Compound	Symmetry	Case	Functional	Remark	c-axis κ_lat at room temperature [W m-1 K-1]
MgCN2	P63/mmc	+0.75% shear strain between [1-100] and [11-20]	PBEsol	doubtful	17.68
Cd2SCl2	P-3m1	-	r2SCAN+D3(BJ)	doubtful	0.920